nordenskiöldine (CaSn(BO3)2) (temperature: 300, mass of: Sn, mass: 91.2) was studied in Boltzmann equation in the hybrid HSE06, with Sn's mass set to 91.2, where its direction-averaged lattice thermal conductivity κ_lat at 300 K from the HSE06 phonon BTE with one element's atomic mass altered equals 11.31 W/m·K, its lattice thermal conductivity along the most conductive direction at 300 K from the Boltzmann transport equation (HSE06, atomic mass of one element changed) equals 13.19 W/m·K, its smallest eigenvalue of κ_lat (HSE06, phonon BTE, T = 300 K, one element's mass altered) equals 7.56 W/m·K, its phonon thermal conductivity anisotropy (highest/lowest direction) at 300 K from the Boltzmann equation in HSE06, with mass substitution on one element equals 1.75, its average isotopically pure lattice thermal conductivity at 300 K (BTE, HSE06, atomic mass of one element changed) equals 11.60 W/m·K and its average phonon linewidth-to-frequency ratio at 300 K from the HSE06 Boltzmann transport equation with the mass of one element altered equals 1.19 %.